{"compound": "Tl₂GeBr₃Cl₂I", "space_group": "No. 8", "method": "DFT-PBEsol", "conventional cell volume (Z = 2) [Å³]": 529.5}
{"compound": "Bi₂AlBa", "space_group": "No. 129", "method": "r2SCAN+rVV10", "volume of the unit cell (8 atoms) [Å³]": 277.6}
{"compound": "ordered Hf₀.₅Zr₀.₅GeO₄", "space_group": "No. 8", "method": "DFT-PBEsol", "volume of the unit cell (24 atoms) [Å³]": 294.2, "volume per atom [Å³]": 12.26}
{"compound": "InAlO3", "space_group": "R3c", "method": "SevenNet-l3i5 (machine-learned potential)", "unit cell volume (hexagonal axes) [Å³]": 316.8, "number of atoms in the cell": 30}
{"compound": "Ti3Cu2Al2", "space_group": "I4mm", "method": "DFT-r2SCAN", "unit cell volume (Z = 2) [Å³]": 207.0}
{"compound": "V2ON", "space_group": "R-3m", "method": "DFT-PBE", "cell volume (hexagonal axes, 12 atoms) [Å³]": 111.6, "volume per atom [Å³]": 9.300}
{"compound": "RuFe₂B₃", "space_group": "No. 155", "method": "PET-OMat-S (machine-learned potential)", "conventional cell volume (hexagonal axes, Z = 3) [Å³]": 159.2, "volume per atom [Å³]": 8.847}
{"compound": "WTa₄₄B₉₀", "space_group": "No. 12", "method": "DFT-r2SCAN", "cell volume V [Å³]": 2457, "number of formula units Z": 2}